{"compound": "corundum-type Ta2Mg4O9", "system": "neutral O-site vacancy (V_{O}), site 6f at 0.29 0 0.25, O-rich", "method": "r²SCAN", "formation energy [eV]": 6.44}